DFT results

Q: What does r2SCAN meta-GGA give for BaMnRhO<sub>6</sub> [P312, #149] (at 600 K)?
A: The frequency below which phonons contribute 50% of κ<sub>L</sub> is 68 cm⁻¹ and the frequency below which phonons contribute 90% of κ<sub>L</sub> is 293 cm⁻¹.

Task: estimate the r2SCAN meta-GGA result for CaZr(AsO<sub>4</sub>)<sub>2</sub> [I-4m2, #119] (at 300 K).
Answer: frequency below which phonons contribute 50% of κ<sub>L</sub> 81 cm⁻¹ and frequency below which phonons contribute 90% of κ<sub>L</sub> 194 cm⁻¹